Q: What does DFT-r2SCAN give for Y3Ag2Au (P4/mmm)?
A: The 4d-projected local density of states at the Fermi level per eV per yttrium atom is 0.71, the 4d-projected local density of states at the Fermi level per eV per silver atom is 0.053 and the 5d-projected local density of states at the Fermi level per eV per gold atom is 0.073.

Task: estimate the DFT-r2SCAN result for Mg5Cu6Zn (Immm).
Answer: 3d-projected local density of states at the Fermi level per eV per copper atom 0.052 and 3d-projected local density of states at the Fermi level per eV per zinc atom 0.007

Q: What does DFT-r2SCAN give for SrRu2P2 (I4/mmm)?
A: The 4d-projected local density of states at the Fermi level per eV per strontium atom is 0.15, the 4d-projected local density of states at the Fermi level per eV per ruthenium atom is 0.41 and the 3p-projected local density of states at the Fermi level per eV per phosphorus atom is 0.21.

Q: What does DFT-r2SCAN give for CaLaPdAu (Amm2)?
A: The 3d-projected local density of states at the Fermi level per eV per calcium atom is 0.41, the 5d-projected local density of states at the Fermi level per eV per lanthanum atom is 1.10, the 4f-projected local density of states at the Fermi level per eV per lanthanum atom is 0.10, the 4d-projected local density of states at the Fermi level per eV per palladium atom is 0.091 and the 5d-projected local density of states at the Fermi level per eV per gold atom is 0.046.

Task: estimate the DFT-r2SCAN result for Y5Ru4Ga (P4/mmm).
Answer: 4d-projected local density of states at the Fermi level per eV per yttrium atom 0.41, 4d-projected local density of states at the Fermi level per eV per ruthenium atom 0.50, 4s-projected local density of states at the Fermi level per eV per gallium atom 0.024 and 4p-projected local density of states at the Fermi level per eV per gallium atom 0.53

Q: What does DFT-r2SCAN give for Ni5Ga3Ge2 (Cmcm)?
A: The 3d-projected local density of states at the Fermi level per eV per nickel atom is 0.45, the 4s-projected local density of states at the Fermi level per eV per gallium atom is 0.037, the 4p-projected local density of states at the Fermi level per eV per gallium atom is 0.19, the 4s-projected local density of states at the Fermi level per eV per germanium atom is 0.034 and the 4p-projected local density of states at the Fermi level per eV per germanium atom is 0.22.

Q: What does DFT-r2SCAN give for LaMnNi3Al (P-6m2)?
A: The 5d-projected local density of states at the Fermi level per eV per lanthanum atom is 0.45, the 4f-projected local density of states at the Fermi level per eV per lanthanum atom is 0.082, the 3d-projected local density of states at the Fermi level per eV per manganese atom is 0.43, the 3d-projected local density of states at the Fermi level per eV per nickel atom is 0.43 and the 3p-projected local density of states at the Fermi level per eV per aluminum atom is 0.53.

Task: estimate the DFT-r2SCAN result for CmIn (P4/mmm).
Answer: Cm 6d PDOS at E_F (states/eV/Cm atom) 0.72, Cm 5f PDOS at E_F (states/eV/Cm atom) 0.13, 5s-projected local density of states at the Fermi level per eV per indium atom 0.034 and 5p-projected local density of states at the Fermi level per eV per indium atom 0.39